Formula & Space group & System & Functional & Surface energy of the most stable (010) termination [J/m2] \\
\hline
La$_3$Sn$_2$Zn$_2$ & Immm & face: (0 1 0) & r2SCAN+rVV10 & 1.20 \\